r2SCAN meta-GGA gives Ti2IrB2 (P4/mbm) a volume of the unit cell (Z = 2) of 110.7 Å³.

r2SCAN meta-GGA predicts that InGeF7 (P-1) has a conventional cell volume of 436.0 Å³ and a number of atoms in the cell of 36.

HISS gives SrPt4Ag (F-43m) a volume of the unit cell of 440.5 Å³ and a number of atoms in the cell of 24.

r2SCAN meta-GGA gives ordered Sc0.5In0.5N (P3m1) a volume of the unit cell of 60.05 Å³ and a number of atoms in the cell of 4.

r2SCAN meta-GGA gives UAl4 (Imma) a volume of the unit cell (Z = 4) of 380.2 Å³.

DFT-LDA gives ordered Ba0.5Sr0.5ZrO3 (P4/mmm) a cell volume of 139.0 Å³ and a number of atoms in the cell of 10.

PBE+D3 gives KCl (potassium chloride) a volume of the conventional unit cell (8 atoms) of 259.6 Å³ and a volume per atom of 32.45 Å³.

GGA-PBE predicts that RuRhAl2 (Fm-3m) has a cell volume V of 215.8 Å³ and a number of formula units Z of 4.